{"compound": "ThCoB", "space_group": "P4/nmm, tetragonal", "method": "DFT-r2SCAN", "unit cell volume [Å³]": 97.92, "number of atoms in the cell": 6}
{"compound": "Cd5Hg2Te7", "space_group": "R3m", "method": "DFT-r2SCAN", "unit cell volume (hexagonal axes, 42 atoms) [Å³]": 1485}
{"compound": "W₂RuPt", "space_group": "Pmm2, orthorhombic", "method": "DFT-PBEsol", "unit cell volume (Z = 1) [Å³]": 59.06}
{"compound": "MgRh₂CoC", "space_group": "P4/mmm, tetragonal", "method": "rev-vdW-DF2", "unit cell volume (5 atoms) [Å³]": 61.73}
{"compound": "lead iodide", "space_group": "P2₁/m, monoclinic", "method": "r2SCAN+rVV10", "unit cell volume (Z = 2) [Å³]": 242.8, "volume per atom [Å³]": 40.47}
{"compound": "YbMg₂Nb₆O₁₁", "space_group": "P-3m1, trigonal", "method": "DFT-r2SCAN", "unit cell volume (Z = 1) [Å³]": 245.4}
{"compound": "NiIn₂", "space_group": "I4/mcm, tetragonal", "method": "optB86b-vdW", "unit cell volume [Å³]": 223.0, "number of formula units Z": 4}
{"compound": "Ba₂TiSnO₆", "space_group": "Fm-3m, cubic", "method": "DFT-r2SCAN", "unit cell volume (Z = 4) [Å³]": 536.1}
{"compound": "W4Co3", "space_group": "P6/mmm", "method": "DFT-r2SCAN", "unit cell volume (7 atoms) [Å³]": 93.80}
{"compound": "D03 trimanganese silicide", "method": "DFT (LDA)", "unit cell volume (16 atoms) [Å³]": 165.7}
{"compound": "BaZnSbTe₄", "space_group": "Pm, monoclinic", "method": "DFT-r2SCAN", "unit cell volume (70 atoms) [Å³]": 2396}
{"compound": "InGa₃O₆", "space_group": "R3, rhombohedral", "method": "DFT-r2SCAN", "unit cell volume (hexagonal axes) [Å³]": 310.4, "number of atoms in the cell": 30, "volume per atom [Å³]": 10.35}